Calculated properties

compound; symmetry; experiment; functional; lowest zone-center optical phonon frequency (negative if imaginary) [cm^-1]; coefficient of linear expansion at 300 K averaged over the three principal axes [×10⁻⁶ K⁻¹]; overall Grueneisen parameter (T = 300 K); C_p(300 K) [J/(mol K)]; entropy at 298.15 K [J/(mol K)]
ZrTaMo2; Fm-3m; -; r2SCAN; 172.3; 6.949; 1.756; 99.16; 139.60
Li2ZnSnS4; I-42m; -; PET-OMAD-S (machine-learned potential); 88.43; 10.86; 0.808; 176.16; 219.84
CuAu-type copper gallium sulfide (CuGaS2); -; CuGaS2 (I-42d): linear thermal expansion coefficient = 7.7 10⁻⁶/K, heat capacity = 89.2 J/(mol K) (single crystal); PBEsol; 86.32; 7.329; 0.958; 90.12; 117.24
Ca2AuPd; P4/mmm; -; r2SCAN; 30.62; 19.79; 1.919; 101.16; 181.44